Computed values

Tl₄OTe [P2₁/m] / r2SCAN+rVV10 / interband contribution to ε2 at 3 eV 15 / interband contribution to ε2 at 5 eV 6.3